According to r2SCAN, AuCuCa$_4$N$_2$ (space group Amm2) has a nearest neighbours (Ca–N) of 2.39 Å and a nearest neighbours (Cu–Au) of 2.66 Å.